{"compound": "W₂GeC", "space_group": "P6₃/mmc", "method": "r2SCAN+SOC", "unit cell volume (8 atoms) [Å³]": 106.4}
{"compound": "Fe₂BaO₄", "space_group": "R3̄m", "method": "r2SCAN+U", "unit cell volume (hexagonal axes, 84 atoms) [Å³]": 1304, "volume per atom [Å³]": 15.52}
{"compound": "Ir₇Hf", "space_group": "Fm3̄m", "method": "MACE-MPA-0 (machine-learned potential)", "cell volume V (Z = 4) [Å³]": 479.6}
{"compound": "Hf2ZrGa3", "space_group": "Cmmm", "method": "OFR2", "volume of the conventional unit cell [Å³]": 213.8, "number of atoms in the cell": 12, "volume per atom [Å³]": 17.81}